Task: estimate the r2SCAN+rVV10 result for CuO$_{3}$Se in P2$_{1}$/c, #14.
Answer: one-dimensional r.m.s. amplitude of vibration of copper atoms at 298 K 0.095 Å, one-dimensional r.m.s. amplitude of vibration of selenium atoms at 298 K 0.085 Å and one-dimensional r.m.s. amplitude of vibration of oxygen atoms at 298 K 0.105 Å

Task: estimate the r2SCAN result for Cs$_{2}$F$_{6}$Pd in Fm$\bar{3}$m, #225.
Answer: one-dimensional r.m.s. amplitude of vibration of cesium atoms at 298 K 0.156 Å, one-dimensional r.m.s. amplitude of vibration of palladium atoms at 298 K 0.134 Å and one-dimensional r.m.s. amplitude of vibration of fluorine atoms at 298 K 0.171 Å

Task: estimate the r2SCAN result for cubic Gd$_{2}$O$_{3}$.
Answer: one-dimensional r.m.s. amplitude of vibration of gadolinium atoms at 298 K 0.065 Å and one-dimensional r.m.s. amplitude of vibration of oxygen atoms at 298 K 0.078 Å

Q: What does r2SCAN+rVV10 give for CeK$_{3}$Se$_{6}$Y$_{2}$ in C2/m, #12?
A: The one-dimensional r.m.s. amplitude of vibration of potassium atoms at 298 K is 0.127 Å, the one-dimensional r.m.s. amplitude of vibration of cerium atoms at 298 K is 0.093 Å, the one-dimensional r.m.s. amplitude of vibration of yttrium atoms at 298 K is 0.094 Å and the one-dimensional r.m.s. amplitude of vibration of selenium atoms at 298 K is 0.098 Å.